Computed values

| Formula | Symmetry | System | Functional | Remark | Result | expt. |
|---|---|---|---|---|---|---|
| BaYCuTe3 | Cmcm, #63 | hole carriers | HSE06+SOC | - | S (600 K, doping 1e+18 cm⁻³) 492 uV/K; S (600 K, doping 1e+19 cm⁻³) 301 uV/K; S (600 K, doping 1e+20 cm⁻³) 148 uV/K; S (600 K, doping 1e+21 cm⁻³) 40 uV/K | - |
| H5NBr2 | Imm2 | at 6 GPa | rVV10 | - | average volume per atom 12.6 Å³/atom | - |
| Th2AuSi3 | P-6m2, #187 | - | DFT-r2SCAN | - | average volume per atom 21.3 Å³/atom | - |
| MgCuZn4O6 | P3, #143 | - | DFT-PBEsol | - | electronic density of states near the Fermi level (within about 0.4 eV) 0.395 states/eV per atom; spin polarisation near the Fermi level -66.69 %; highest spin moment of any atom 0.576 μB | - |
| Ag2ThBr6 | P-31m, #162 | - | SCAN | doubtful | hole conductivity effective mass (directional harmonic mean) 1.323 m_e | - |
| P4/nmm Ba2OTe(001) on P41212 SiO2(001) | - | - | r2SCAN+rVV10 | - | smallest cross-interface atomic separation 2.51 Å; dipole-induced potential shift at the interface -2.86 eV | - |
| cristobalite-like germanium diselenide | I-42d, #122 | gap: HSE06, wavelength: 589, thickness: 500 | an independent-particle absorption spectrum (r2SCAN+rVV10, shifted to HSE06's gap) | - | computed optical absorption edge minus bandgap 0.47 eV; optical constant n at 589 nm 2.94; optical anisotropy Δn (589 nm) 0.048 | GeSe2 (phase not stated): refractive index 3.32 (at 589 nm, greatest principal value) |
| Zn3BeTe4 | P-43m | N on Te's site, in the growth that favours it most | r2SCAN+rVV10 with HSE06 band edges | - | formation energy for E_F in the middle of the band gap 2.61 eV | - |